formula & space group & system & theory & remark & charge-state transition level (0/-) referenced to the VBM [eV] & charge-state transition level (0/-) under the CBM [eV] \\
\hline
Pb6B10O21 & P-1 & N on O's site, site 2i at 0.26 0.68 0.89 & HSE06 & further charges may be stable & 1.77 & 2.59 \\